Q: What does PET-MAD-S 1.6+D3(BJ) (machine-learned potential) give for trigonal HfTiGe2C4 (No. 156)?
A: The unit cell volume is 105.4 Å³ and the number of atoms in the cell is 8.